First-principles data

Q: What does r2SCAN give for LaCuAg (C2/m, No. 12)?
A: The hyperbolic window width is 0.00 eV and the average interband ε₂ between 800 and 2500 nm is 42.

Q: What does r2SCAN+D3(BJ) give for PtTe (R-3m) (+2.4% uniaxial strain along [1-100])?
A: The mean ε_trans is -1.010 %.

Q: What does r2SCAN give for the SrPtH₄ (001) surface (Immm, No. 71) (14.0 Å thick)?
A: The surface EA is 3.99 eV.

Task: estimate the r2SCAN result for Ag₅Ge (Cmmm, No. 65).
Answer: (ρλ)_max (worst transport axis) 12.3 ×10⁻¹⁶ Ω m²

Q: What does r2SCAN give for La₁₂Ru₃In₂ (I4/mmm, No. 139)?
A: The (ρλ)_max (worst transport axis) is 32.5 ×10⁻¹⁶ Ω m².

Q: What does r2SCAN give for BaCaGe₃ (Cmcm, No. 63)?
A: The mean Bader effective charge Q_B of Ba is 1.26 e, the mean Bader effective charge Q_B of Ca is 1.37 e and the mean Bader effective charge Q_B of Ge is -0.88 e.

Q: What does r2SCAN give for amorphous (SiO₂)₀.₅₂₈(MgO)₀.₃₄₈(Y₂O₃)₀.₁₂₄ (remark: a learned potential made the glass)?
A: The formation energy is -3.140 eV/atom.

Task: estimate the r2SCAN+SOC result for MnCrTiO₆ (P4₂nm, No. 102).
Answer: net spin magnetization 0.66 T

Q: What does r2SCAN give for K₂Li₂SrF₇ (C2/m, No. 12)?
A: The energy above the convex hull is 39 meV per atom, the cohesion energy is 4.15 eV/atom and the ρ is 3.30 g/cc.

Q: What does r2SCAN give for ScZnSi (Pnma, No. 62)?
A: The real part of the dielectric constant at a wavelength of 633 nm is 2.6 and the Im(ε) at 633 nm is 19.

Q: What does r2SCAN with HSE06 band edges give for the Ta_Zr defect in ferroelectric orthorhombic ZrO₂?
A: The number of unpaired electrons (q = +1) is 0.00, the number of unpaired electrons (q = 0) is 1 and the number of unpaired electrons (q = -1) is 2.

Task: estimate the HSE06+SOC result for electrons in monoclinic CsHSO₄.
Answer: maximum power factor divided by relaxation time at 600 K 8.1 ×10¹⁰ W/(m K² s) and maximum power factor divided by relaxation time at 900 K 15 ×10¹⁰ W/(m K² s)